Simulation summary

tetragonal GdNi₂P₂ in I4/mmm
functional: r²SCAN
energy above the hull (EAH): 0.0 meV atom⁻¹
atomisation energy per atom: 5.09 eV per atom
total DOS at the Fermi energy: 0.31 per eV per atom
Sommerfeld constant without mass enhancement: 3.70 mJ/(mol K²)
calculated density: 7.91 g/cm^3

monoclinic TcOCl₂ in C2/m
functional: r2SCAN+rVV10
energy above the hull (EAH): 68 meV atom⁻¹
atomisation energy per atom: 4.26 eV per atom
total DOS at the Fermi energy: 0.39 per eV per atom
Sommerfeld constant without mass enhancement: 3.68 mJ/(mol K²)
calculated density: 4.14 g/cm^3

orthorhombic Fe₈GaGe₂ in Immm
functional: r²SCAN
energy above the hull (EAH): 97 meV atom⁻¹
atomisation energy per atom: 4.35 eV per atom
total DOS at the Fermi energy: 0.50 per eV per atom
Sommerfeld constant without mass enhancement: 13.1 mJ/(mol K²)
calculated density: 7.78 g/cm^3

tetragonal IrAu₄Zn₅ in P4/mmm
functional: r²SCAN
energy above the hull (EAH): 12 meV atom⁻¹
atomisation energy per atom: 3.04 eV per atom
total DOS at the Fermi energy: 0.24 per eV per atom
Sommerfeld constant without mass enhancement: 5.6 mJ/(mol K²)
calculated density: 14.3 g/cm^3
formation energy per atom including spin-orbit coupling: -0.229 eV per atom

monoclinic NbO₂ (niobium(IV) oxide) in P2₁/c
functional: r²SCAN
energy above the hull (EAH): 53 meV atom⁻¹
atomisation energy per atom: 6.78 eV per atom
total DOS at the Fermi energy: 0.07 per eV per atom
Sommerfeld constant without mass enhancement: 0.51 mJ/(mol K²)
calculated density: 6.37 g/cm^3
lab value: NbO2 (tetragonal, I41/a): cohesive energy 6.9272 eV per atom (0 K), density 5.9 g/cm³ (theoretical density)

Bi3MnSe6 in R3
functional: r2SCAN+rVV10
energy above the hull (EAH): 100 meV atom⁻¹
atomisation energy per atom: 3.16 eV per atom
total DOS at the Fermi energy: 0.32 per eV per atom
Sommerfeld constant without mass enhancement: 7.5 mJ/(mol K²)
calculated density: 6.87 g/cm^3
formation energy per atom including spin-orbit coupling: -0.345 eV per atom

Zr2In3 in P4/m
functional: r²SCAN
energy above the hull (EAH): 0.0 meV atom⁻¹
atomisation energy per atom: 4.14 eV per atom
total DOS at the Fermi energy: 0.51 per eV per atom
Sommerfeld constant without mass enhancement: 5.95 mJ/(mol K²)
calculated density: 7.90 g/cm^3

Ag2GeSbSe4 in Pmn21
functional: r2SCAN+rVV10
energy above the hull (EAH): 80 meV atom⁻¹
atomisation energy per atom: 3.16 eV per atom
total DOS at the Fermi energy: 0.41 per eV per atom
Sommerfeld constant without mass enhancement: 7.84 mJ/(mol K²)
calculated density: 6.79 g/cm^3
formation energy per atom including spin-orbit coupling: -0.154 eV per atom